Calculated properties

C2H8Br2CdN4S2 (Pnma); r2SCAN+rVV10; ⟨V$_{Bader}$⟩(Cd): 18.9 Å^3; ⟨V$_{Bader}$⟩(C): 6.4 Å^3; ⟨V$_{Bader}$⟩(N): 15.8 Å^3; ⟨V$_{Bader}$⟩(H): 3.4 Å^3; ⟨V$_{Bader}$⟩(S): 27.5 Å^3; ⟨V$_{Bader}$⟩(Br): 37.0 Å^3
Rb$_{4}$NaCe$_{3}$Se$_{8}$ (R$\bar{3}$m, rhombohedral); r2SCAN+rVV10; ⟨V$_{Bader}$⟩(Rb): 28.9 Å^3; ⟨V$_{Bader}$⟩(Na): 9.7 Å^3; ⟨V$_{Bader}$⟩(Ce): 20.4 Å^3; ⟨V$_{Bader}$⟩(Se): 40.0 Å^3